DFT results

Crystal; Space group; Case; Method; Result
ferroelectric lithium tantalate; -; point defect Ti(Li); r²SCAN with HSE06 band edges; "unpaired electrons (charge +3) 0.00; unpaired electrons (charge +2) 1; unpaired electrons (charge 0) 3; unpaired electrons (charge -1) 0.00"
In2CS; I-42d; -; HSE06; calculated band gap 1.5 eV